Computed values

At the PET-OMat-S (machine-learned potential) level, ZrSi5C6 (P3m1) shows a unit-cell volume (Z = 1) of 137.3 Å³.
At the vdW-DF3-opt2 level, hP12-WB2 (#194) shows a unit-cell volume of 109.9 Å³ and a number of formula units Z of 4.
According to rev-vdW-DF2, SbTe (#164) has a unit-cell volume of 389.2 Å³ and a number of atoms in the cell of 12.
At the DFT (LDA) level, Cu4Ni (#12) shows a unit-cell volume of 106.1 Å³, a number of atoms in the cell of 10 and a volume per atom of 10.61 Å³.
According to DFT-r2SCAN, Ca3Sc2ZrAs6 (C2/m) has a unit-cell volume (Z = 2) of 558.7 Å³.
According to rev-vdW-DF2, Mo4SSe3Te4 (#8) has a unit-cell volume of 544.2 Å³, a number of formula units Z of 2 and a volume per atom of 22.67 Å³.
According to DFT-r2SCAN, Sc6RhTe2 (#189) has a unit-cell volume (Z = 1) of 198.4 Å³ and a volume per atom of 22.04 Å³.
At the DFT-r2SCAN level, KSn2 (#164) shows a unit-cell volume (Z = 1) of 110.2 Å³.
According to DFT-PBEsol, ScAl2In3N6 (P2/m) has a unit-cell volume of 132.5 Å³ and a number of formula units Z of 1.
According to DFT (LDA), Zn3CuO4 (#215) has a unit-cell volume of 89.17 Å³ and a number of atoms in the cell of 8.
At the r2SCAN+rVV10 level, NaU2O2Br6 (#71) shows a unit-cell volume of 633.6 Å³ and a number of atoms in the cell of 22.
According to DFT-PBEsol, Au3InSb2 (I4/mmm) has a unit-cell volume (Z = 2) of 270.2 Å³.